Computed values

## cobalt sulfarsenide(010) slab (Pmn2_1), top layer S, then Co
r2SCAN results
surface formation energy: 1.64 J/m²

## Sc-Pt-Sn compound ScPtSn (F-43m), (110) facet, film thickness 6.7 Å
BEEF-vdW results
surface formation energy: 1.21 J/m²